Formula & Space group & Theory & Closest V–V contact distance [Å] & Nearest-neighbour Hf–V distance [Å] & Nearest-neighbour V–In distance [Å] & Closest In–In contact distance [Å] \\
\hline
Hf4V2In5 & P2/m, monoclinic & r2SCAN meta-GGA & 2.51 & 2.79 & 2.90 & 3.04 \\